Computed values

formula & space group & functional & result \\
\hline
AgBi2GeTe4 & P2/m & r²SCAN+rVV10 & Ag 4d orbital occupancy per atom 9.9; Ag 4d-band center vs. E$_F$ (occupied states) -4.76 eV; Bi 6s orbital occupancy per atom 2.0; Bi 6s-band center vs. E$_F$ (occupied states) -11.50 eV; Bi 6p orbital occupancy per atom 2.7; Bi 6p-band center vs. E$_F$ (occupied states) -3.95 eV \\
gallium aluminum boride GaAl$_2$B$_{28}$ & P1, No. 1 & r2SCAN meta-GGA & B 2p orbital occupancy per atom 2.4; B 2p-band center vs. E$_F$ (occupied states) -5.36 eV \\
sodium indium chloride Na$_5$InCl$_6$ & C2/m, No. 12 & r²SCAN+rVV10 & In 5s orbital occupancy per atom 1.9; normalized first moment of the occupied In 5s projected density of states about the VBM -2.06 eV; In 5p orbital occupancy per atom 0.9; Cl 3p orbital occupancy per atom 5.7; normalized first moment of the occupied Cl 3p projected density of states about the VBM -2.94 eV \\
La$_{11}$Fe$_4$Ga$_9$ intermetallic & Cmmm, No. 65 & r2SCAN meta-GGA & La 5d orbital occupancy per atom 2.3; La 5d-band center vs. E$_F$ (occupied states) -1.89 eV; La 4f orbital occupancy per atom 0.2; La 4f-band center vs. E$_F$ (occupied states) -1.12 eV; Fe 3d orbital occupancy per atom 6.7; Fe 3d-band center vs. E$_F$ (occupied states) -2.14 eV \\
Mg$_3$InGa intermetallic & P2$_1$/m, No. 11 & r2SCAN meta-GGA & In 5s orbital occupancy per atom 1.5; In 5s-band center vs. E$_F$ (occupied states) -5.60 eV; In 5p orbital occupancy per atom 3.0; In 5p-band center vs. E$_F$ (occupied states) -3.01 eV; Ga 4s orbital occupancy per atom 1.6; Ga 4s-band center vs. E$_F$ (occupied states) -5.81 eV \\
SrPd$_3$In$_2$ intermetallic & P6$_3$/mmc, No. 194 & r2SCAN meta-GGA & Pd 4d orbital occupancy per atom 9.4; Pd 4d-band center vs. E$_F$ (occupied states) -2.93 eV; In 5s orbital occupancy per atom 1.2; In 5s-band center vs. E$_F$ (occupied states) -5.80 eV; In 5p orbital occupancy per atom 2.1; In 5p-band center vs. E$_F$ (occupied states) -2.81 eV \\
Np$_3$Fr$_4$Si$_4$O$_{17}$ & C2/m, No. 12 & r²SCAN+U & Np 6d orbital occupancy per atom 1.5; normalized first moment of the occupied Np 6d projected density of states about the VBM -4.15 eV; Np 5f orbital occupancy per atom 3.6; normalized first moment of the occupied Np 5f projected density of states about the VBM -1.57 eV; Si 3p orbital occupancy per atom 0.9; normalized first moment of the occupied Si 3p projected density of states about the VBM -5.03 eV \\
C6H5AsN2S2 & P-1 & r²SCAN+rVV10 & C 2p orbital occupancy per atom 2.9; normalized first moment of the occupied C 2p projected density of states about the VBM -4.95 eV; H 1s orbital occupancy per atom 0.7; normalized first moment of the occupied H 1s projected density of states about the VBM -6.16 eV; As 4s orbital occupancy per atom 1.6; normalized first moment of the occupied As 4s projected density of states about the VBM -9.59 eV \\
C11H12ClFN2O2 & P-1 & r²SCAN+rVV10 & C 2p orbital occupancy per atom 2.6; normalized first moment of the occupied C 2p projected density of states about the VBM -5.85 eV; H 1s orbital occupancy per atom 0.6; normalized first moment of the occupied H 1s projected density of states about the VBM -6.46 eV; O 2p orbital occupancy per atom 4.6; normalized first moment of the occupied O 2p projected density of states about the VBM -4.55 eV \\
barium indium aluminum selenide Ba$_2$InAlSe$_5$ & Cmc2$_1$, No. 36 & r²SCAN+rVV10 & Se 4p orbital occupancy per atom 4.9; normalized first moment of the occupied Se 4p projected density of states about the VBM -1.60 eV \\
C$_{19}$H$_{15}$ClN$_2$O & P$\bar{1}$, No. 2 & r²SCAN+rVV10 & N 2p orbital occupancy per atom 3.8; normalized first moment of the occupied N 2p projected density of states about the VBM -5.43 eV; Cl 3p orbital occupancy per atom 5.1; normalized first moment of the occupied Cl 3p projected density of states about the VBM -3.96 eV \\
Ta$_3$AsSe$_3$ & P6$_3$/m, No. 176 & r2SCAN meta-GGA & Ta 5d orbital occupancy per atom 4.1; Ta 5d-band center vs. E$_F$ (occupied states) -3.07 eV; As 4s orbital occupancy per atom 1.5; As 4s-band center vs. E$_F$ (occupied states) -12.21 eV; As 4p orbital occupancy per atom 3.7; As 4p-band center vs. E$_F$ (occupied states) -4.23 eV \\
YRhIrIn intermetallic & F$\bar{4}$3m, No. 216 & r2SCAN meta-GGA & In 5s orbital occupancy per atom 1.1; In 5s-band center vs. E$_F$ (occupied states) -6.59 eV; In 5p orbital occupancy per atom 2.1; In 5p-band center vs. E$_F$ (occupied states) -3.50 eV \\
manganese chromium vanadium telluride Mn$_2$CrVTe$_6$ & R3, No. 146 & r²SCAN+rVV10 & Mn 3d orbital occupancy per atom 5.5; Mn 3d-band center vs. E$_F$ (occupied states) -3.63 eV; Cr 3d orbital occupancy per atom 4.9; Cr 3d-band center vs. E$_F$ (occupied states) -2.36 eV; V 3d orbital occupancy per atom 3.8; V 3d-band center vs. E$_F$ (occupied states) -1.50 eV \\
Cs$_2$AgCmI$_6$ & Fm$\bar{3}$m, No. 225 & r²SCAN+rVV10 & Cs 5p orbital occupancy per atom 6.0; normalized first moment of the occupied Cs 5p projected density of states about the VBM -7.90 eV; Ag 4d orbital occupancy per atom 9.9; normalized first moment of the occupied Ag 4d projected density of states about the VBM -2.82 eV; per-atom curium 6d orbital population (occupied states) 2.0; per-atom curium 5f orbital population (occupied states) 7.2 \\
Li$_3$Si$_9$B$_{36}$C & R3m, No. 160 & r2SCAN meta-GGA & Si 3p orbital occupancy per atom 2.6; Si 3p-band center vs. E$_F$ (occupied states) -2.71 eV; B 2p orbital occupancy per atom 2.4; C 2p orbital occupancy per atom 3.5; C 2p-band center vs. E$_F$ (occupied states) -3.57 eV \\